DFT results

Within HSEsol, α-USi₂ is found to have a spin moment at the U site of 2.25 μ_B.